| formula | space group | theory | result |
|---|---|---|---|
| In4Al2P3Sb3 | Cm | PBEsol | conventional cell volume (Z = 2) 668.0 Å³ |
| LaIr2Ga3 | P6/mmm | r2SCAN | conventional cell volume 108.4 Å³; number of atoms in the cell 6 |
| Magnéli phase V5O9 | - | r²SCAN+U | conventional cell volume (28 atoms) 282.2 Å³ |
| ZnSn2As2 | I41/amd | r²SCAN+rVV10 | conventional cell volume (Z = 4) 539.4 Å³; volume per atom 26.97 Å³ |
| HfZrN2 | P-6m2 | MACE-MPA-0 (machine-learned potential) | conventional cell volume 47.83 Å³; number of formula units Z 1 |
| Be3Bi2P4 | P1 | r²SCAN+rVV10 | conventional cell volume 1441 Å³; number of formula units Z 8; volume per atom 20.01 Å³ |
| YRh2 | Fd-3m | HSEsol | conventional cell volume (Z = 8) 406.1 Å³; volume per atom 16.92 Å³ |
| Ca7Ni4Sn13 | P4/m | r2SCAN | conventional cell volume (24 atoms) 576.2 Å³ |
| Hf3ZrO8 | Immm | SevenNet-0 (machine-learned potential) | conventional cell volume 308.9 Å³; number of atoms in the cell 24 |
| TiV3Pd12 | P4/mmm | r2SCAN | conventional cell volume 234.7 Å³; number of atoms in the cell 16; volume per atom 14.67 Å³ |
| Na3Sc2F9 | R32 | r2SCAN | conventional cell volume (hexagonal axes) 760.6 Å³; number of formula units Z 3 |
| La2CdS4 | I-42d | PBE | conventional cell volume 670.3 Å³; number of atoms in the cell 28 |